Simulation summary

Task: estimate the r2SCAN+U result for FeIn2SbO7 [Imma].
Answer: hull distance 84 meV/atom, volumetric mass density 6.74 g/cm^3 and energy of formation including the spin-orbit interaction -1.732 eV/atom